{"compound": "CuAuBr4", "space_group": "C2/c", "method": "r2SCAN+rVV10 shifted to the HSE06 gap", "computed offset of the absorption onset above the band gap [eV]": 0.20, "energy at which direct absorption first reaches 10 per micrometre [eV]": 1.18, "α at 589 nm (direct transitions only) [per μm]": 17, "ideal solar cell efficiency for a 0.5 μm thick absorber with direct absorption only [%]": 22.9}
{"compound": "Li2Ba4Cd3P6", "space_group": "Cmcm", "method": "r2SCAN+rVV10 shifted to the HSE06 gap", "computed offset of the absorption onset above the band gap [eV]": 0.45, "energy at which direct absorption first reaches 10 per micrometre [eV]": 2.12, "α at 589 nm (direct transitions only) [per μm]": 9.5, "ideal solar cell efficiency for a 0.5 μm thick absorber with direct absorption only [%]": 21.1}
{"compound": "BaCaTc2O8", "space_group": "P-3m1", "method": "r2SCAN shifted to the HSE06 gap", "computed offset of the absorption onset above the band gap [eV]": 0.07, "energy at which direct absorption first reaches 10 per micrometre [eV]": 1.78, "ideal solar cell efficiency for a 0.5 μm thick absorber with direct absorption only [%]": 19.3}
{"compound": "Rb4P3", "space_group": "Cmcm", "method": "r2SCAN+rVV10 shifted to the HSE06 gap", "computed offset of the absorption onset above the band gap [eV]": 0.17, "energy at which direct absorption first reaches 10 per micrometre [eV]": 1.01}
{"compound": "BiCuGe2O6", "space_group": "C2/c", "method": "r2SCAN shifted to the HSE06 gap with spin–orbit coupling", "computed offset of the absorption onset above the band gap [eV]": 0.04, "energy at which direct absorption first reaches 10 per micrometre [eV]": 3.36, "α at 589 nm (direct transitions only) [per μm]": 0.00, "ideal solar cell efficiency for a 0.5 μm thick absorber with direct absorption only [%]": 13.6}
{"compound": "CsUOsO6", "space_group": "Imma", "method": "r2SCAN shifted to the HSE06 gap", "computed offset of the absorption onset above the band gap [eV]": 0.27, "energy at which direct absorption first reaches 10 per micrometre [eV]": 2.07, "ideal solar cell efficiency for a 0.5 μm thick absorber with direct absorption only [%]": 22.7}
{"compound": "K2Y4Sn2S11", "space_group": "P4/ncc", "method": "r2SCAN+rVV10 shifted to the HSE06 gap", "computed offset of the absorption onset above the band gap [eV]": 0.84, "energy at which direct absorption first reaches 10 per micrometre [eV]": 3.53, "α at 589 nm (direct transitions only) [per μm]": 0.00, "ideal solar cell efficiency for a 0.5 μm thick absorber with direct absorption only [%]": 3.6}
{"compound": "Tl2PbThSe4", "space_group": "P2/m", "method": "r2SCAN+rVV10 shifted to the HSE06 gap", "computed offset of the absorption onset above the band gap [eV]": 0.49, "energy at which direct absorption first reaches 10 per micrometre [eV]": 2.78, "α at 589 nm (direct transitions only) [per μm]": 1.5, "ideal solar cell efficiency for a 0.5 μm thick absorber with direct absorption only [%]": 17.0}
{"compound": "PtI3", "space_group": "C2/c", "method": "r2SCAN+rVV10 shifted to the HSE06 gap", "computed offset of the absorption onset above the band gap [eV]": 0.28, "energy at which direct absorption first reaches 10 per micrometre [eV]": 1.47, "α at 589 nm (direct transitions only) [per μm]": 49, "ideal solar cell efficiency for a 0.5 μm thick absorber with direct absorption only [%]": 24.7}
{"compound": "FrSbS2", "space_group": "C2/c", "method": "r2SCAN+rVV10 shifted to the HSE06 gap", "computed offset of the absorption onset above the band gap [eV]": 0.20, "energy at which direct absorption first reaches 10 per micrometre [eV]": 3.21, "α at 589 nm (direct transitions only) [per μm]": 0.00, "ideal solar cell efficiency for a 0.5 μm thick absorber with direct absorption only [%]": 7.4}
{"compound": "Ca3BiP", "space_group": "Pnma", "method": "r2SCAN+rVV10 shifted to the HSE06 gap", "computed offset of the absorption onset above the band gap [eV]": 0.13, "energy at which direct absorption first reaches 10 per micrometre [eV]": 2.11, "α at 589 nm (direct transitions only) [per μm]": 9.7, "ideal solar cell efficiency for a 0.5 μm thick absorber with direct absorption only [%]": 28.4}
{"compound": "BiNi2InO6", "space_group": "R3", "method": "r2SCAN+U shifted to the HSE06 gap", "computed offset of the absorption onset above the band gap [eV]": 0.36, "energy at which direct absorption first reaches 10 per micrometre [eV]": 2.73, "α at 589 nm (direct transitions only) [per μm]": 2.1, "ideal solar cell efficiency for a 0.5 μm thick absorber with direct absorption only [%]": 20.9}